BaYTi₂O₆ (P4/mmm, tetragonal); PBEsol+DMFT; Sommerfeld constant: 11.46 mJ/(mol K²)
Zr₃Ti₃Sn₂Pb (P6̄2m, hexagonal); PBEsol+DMFT; Sommerfeld constant: 18.180 mJ/(mol K²)
Ta₂MnFe (Fm3̄m, cubic); PBEsol+DMFT; Sommerfeld constant: 20.628 mJ/(mol K²)
TiNb₂Mo (Fm3̄m, cubic); PBEsol+DMFT; Sommerfeld constant: 17.000 mJ/(mol K²)